First-principles data

[HSE06+D3] C16H28CuN2O2 (C2/c), -0.75% biaxial strain in the (100) plane (remark: doubtful): hole mass (harmonic mean over directions) = 5.393 m_e
[r2SCAN+U] MoInMnF6 (P-31c, No. 163): rms displacement along one axis at 298 K (Mn) = 0.153 Å, rms displacement along one axis at 298 K (In) = 0.181 Å, rms displacement along one axis at 298 K (Mo) = 0.140 Å, rms displacement along one axis at 298 K (F) = 0.182 Å
[r2SCAN+rVV10] EuK2P2S7 (C2, No. 5): states at the Fermi level per eV per atom of its element (Eu 5d) = 0.050, states at the Fermi level per eV per atom of its element (Eu 4f) = 2.08, states at the Fermi level per eV per atom of its element (P 3p) = 0.005, states at the Fermi level per eV per atom of its element (S 3p) = 0.27
[r2SCAN] GaPd3Ca2Ge4 (P-4m2, No. 115): reflectance (450 nm) = 41 %, reflectance (550 nm) = 51 %, reflectance (633 nm) = 60 %, reflectance (650 nm) = 59 %
[HSE06] Co4Sr3RaO12 (P1, No. 1): theoretical band gap = 2.8 eV
[HSE06] ZnMnF4 (Cc): theoretical least direct gap = 4.82 eV
[MS-PBEl] Ca4InSb (P4/mmm), (101) surface, 8.6 Å film (remark: doubtful: it includes the strain energy of another functional's geometry): surface energy = 0.4 J/m²
[r2SCAN with HSE06 band edges] inverse spinel SnMg2O4 (Imma, No. 74), substitutional N on the O site (N_O), 8i position, fractional coordinates 0.23, 0.25, 0.0: zero phonon line (hole capture at charge -1) = 2.47 eV, relaxation energy (hole capture at charge -1) = 1.02 eV, mean phonon energy (hole capture at charge -1) = 57 meV, lower bound on the Huang Rhys factor (hole capture at charge -1) = 17.9, classical barrier to nonradiative capture (hole capture at charge -1) = 0.52 eV, emission peak if radiative (hole capture at charge -1) = 1.46 eV
[r2SCAN] Ga2NiSc (Cmcm, No. 63), (021) surface, top layer Sc, then Ga: work function = 3.9 eV
[r2SCAN] Co3Ge (P63/mmc, No. 194): mean spins with what they induce (Co) = 1.45 μB
[HSE06+SOC] MgCaSi2O6 diopside, n-type carriers: Seebeck coefficient at 900 K (doping 1e+18 per cm³) = -532 μV/K, Seebeck coefficient at 900 K (doping 1e+19 per cm³) = -336 μV/K, Seebeck coefficient at 900 K (doping 1e+20 per cm³) = -154 μV/K
[r2SCAN+rVV10] BiZnSb (P41212, No. 92): bulk modulus = 41 GPa